First-principles data

crystal, symmetry, theory, remark, result
tetragonal ZnSnP2 (110)/tetragonal CuInSe2 (110) heterostructure, -, r2SCAN+rVV10, not checked against measurements, valence offset (film less substrate) -0.35 eV; conduction offset (film less substrate) 0.92 eV
Ba2CuO2Cl2, "I4/mmm, No. 139", LAK, -, density of states within about 0.2 eV of the Fermi level 0.125 states/eV per atom
PdSnSe4, "C2/m, No. 12", HSE06+D3(BJ), -, calculated band gap 0.18 eV
Ag2HgSiSeTe3, "P1, No. 1", DFT-HSE06, -, calculated smallest direct gap 0.808 eV
Y4B, Pmma, DFT-r2SCAN, -, formation energy -0.16 eV/atom
Na2TlInCl4, P2/m, DFT-PBEsol, -, formation energy -1.34 eV/atom
Sr2Ag4GaAl3, "P-4m2, No. 115", DFT-r2SCAN, -, states at the Fermi level per eV per atom of its element (Sr 4d) 0.59; states at the Fermi level per eV per atom of its element (Ag 4d) 0.068; states at the Fermi level per eV per atom of its element (Ga 4s) 0.053; states at the Fermi level per eV per atom of its element (Ga 4p) 0.55; states at the Fermi level per eV per atom of its element (Al 3p) 0.67
Ba6Te2Se3S, "C2/m, No. 12", r2SCAN+SOC, -, r2SCAN gap with the coupling 1.88 eV